First-principles data

formula & symmetry & functional & lowest optical phonon at the zone centre (negative if imaginary) [cm⁻¹] \\
\hline
InGa5As6 & R3 & PET-MAD-S 1.6 (machine-learned potential) & 58.76 \\